r²SCAN + SOC gives Ag2HgSnSe2S2 (C2) (remark: The undoped crystal's own electrons and holes change the coefficient by 10 μV/K or more up to 10¹⁸ per cm³ at 300 K, up to 10¹⁹ at 600 K and up to 10²⁰ at 900 K, and the second set's often at heavier doping and lower temperature too. Those values, of which some even have their sign reversed, hang on the gap, and on giving electrons and holes the same relaxation time. r2SCAN usually makes a gap too narrow. HSE06 gives these bands a gap of 0.74 eV) a σ/τ (undoped, best-conducting axis, 300 K) of 0.030 ×10¹⁸ per Ω m s, a σ/τ (undoped, best-conducting axis, 600 K) of 0.56 ×10¹⁸ per Ω m s, a σ/τ (undoped, best-conducting axis, 900 K) of 1.8 ×10¹⁸ per Ω m s, an undoped electrical conductivity normalised by relaxation time τ (second principal axis, 300 K) of 0.030 ×10¹⁸ per Ω m s, an undoped electrical conductivity normalised by relaxation time τ (second principal axis, 600 K) of 0.55 ×10¹⁸ per Ω m s and an undoped electrical conductivity normalised by relaxation time τ (second principal axis, 900 K) of 1.7 ×10¹⁸ per Ω m s. r²SCAN+rVV10 predicts that Ca₆P₃N (No. 148) (T = 300 K) has a κ_lat of 3.7 W/(m K), an isotopically pure lattice thermal conductivity of 3.8 W/(m K), a phonon thermal conductivity for a grain size of 100 nm of 2.5 W/(m K), a lattice heat diffusivity of 2.6 mm²/s, a CV per unit volume of 1.45 MJ/(m³ K) and a specific-heat-weighted anharmonic phonon linewidth in percent of frequency of 1.9. mBEEF predicts that BeCu₂ZrS₄ (No. 121) (remark: doubtful: it includes the strain energy of another functional's geometry) has a formation energy per atom of -0.95 eV atom⁻¹. DFT (r2SCAN) predicts that TiRu₂MoN₄ (No. 156) has a density of 8.233 g cm⁻³, an average distance from each atom to its closest neighbor of 2.041 Å, a lattice parameter along the a axis of 2.906 Å, a unit-cell parameter c of 11.08 Å and a mean Ti-site bond distance (CN = 6) of 2.133 Å. r²SCAN+rVV10 with HSE06 band edges predicts that Al(001) on C(111) (diamond structure) has a barrier height ΦBn of 4.00 eV. r²SCAN with HSE06 band edges gives the ZrIr₂/N-terminated diamond(001) metal-semiconductor junction (remark: this method failed its lab check) a barrier height ΦBn of 3.28 eV and a barrier height ΦBp of 2.02 eV. HISS gives the (11-20) surface of CoRhF6 (R-3) (12.4 Å film) (remark: doubtful: this k-mesh is coarse for a metal) a conduction band minimum below the vacuum level of 7.85 eV. DFT (r2SCAN) predicts that NaLaTi₂O₆ (No. 123) (same cell size and shape as NaLaSn₂O₆) has an average distance from each atom to its closest neighbor of 2.173 Å and a mean Ti-site bond distance (CN = 6) of 2.030 Å. r²SCAN+rVV10 gives RbZnBrCl₂ (No. 11) a volume of 30.6 Å³/atom. r²SCAN+rVV10 gives PdSbSe3 (P21/m) a reflectivity (450 nm) of 49 %, a reflectivity (550 nm) of 54 %, a reflectivity (633 nm) of 53 % and a reflectivity (650 nm) of 52 %. DFT (r2SCAN) predicts that MoMnGaN (P-3m1) has a volume of 12.2 Å³/atom. DFT-PBEsol gives LuLa₃O (No. 221) a formation energy per atom of -1.18 eV atom⁻¹.